formula, space group, functional, result
GeSi3, R3m, DFT (PBE), unit cell volume (hexagonal axes) 255.4 Å³; number of formula units Z 3; volume per atom 21.28 Å³
Ba4Au, Cm, r2SCAN meta-GGA, cell volume V (10 atoms) 506.4 Å³; volume per atom 50.64 Å³
CaB2Se4, Cccm, SevenNet-0 (machine-learned potential), unit cell volume 598.2 Å³; number of formula units Z 4
Ag4Hf2Se5S, Pm, PET-OMat-S (machine-learned potential), volume of the conventional unit cell 317.0 Å³; number of formula units Z 1
BaGa6, P4/mmm, r2SCAN+SOC, cell volume 155.5 Å³; number of atoms in the cell 7
MgS, P4/m, r2SCAN meta-GGA, unit cell volume (Z = 39) 1424 Å³; volume per atom 18.25 Å³
Ba2Cu2MnO2Se2, I4/mmm, r2SCAN meta-GGA, volume of the conventional unit cell (18 atoms) 337.6 Å³
Ti3NbCu2, P4/mmm, BLYP, volume of the unit cell 96.48 Å³; number of formula units Z 1